Simulation summary

Task: estimate the r²SCAN, harmonic result for BiMg₁₆Si₇O₃₁F [R3m].
Answer: upper bound over lower bound of the lowest forbidden phonon frequency range (DFT-r2SCAN, 1 if there is none) 1.08, DFT-r2SCAN zero point energy 85.0 meV atom⁻¹ and r2SCAN vibrational entropy at 298 K 734 J/(mol K)

Q: What does r²SCAN give for Sr₃GaAl₃ [C2/m]?
A: The E_above_hull is 53 meV atom⁻¹, the energy of cohesion is 3.02 eV per atom, the density of states at the Fermi level is 0.41 per eV per atom, the unenhanced Sommerfeld coefficient γ is 6.72 mJ/(mol K²) and the density is 3.34 g/cm^3.

Q: What does r²SCAN give for Ti₂CuH₂ [I4/mmm]?
A: The E_above_hull is 53 meV atom⁻¹, the energy of cohesion is 3.92 eV per atom, the density of states at the Fermi level is 0.48 per eV per atom, the unenhanced Sommerfeld coefficient γ is 5.70 mJ/(mol K²) and the density is 5.36 g/cm^3.

Task: estimate the PBEsol+DMFT result for V₂CrN [P6₃/mmc].
Answer: Sommerfeld coefficient γ 18.664 mJ/(mol K²)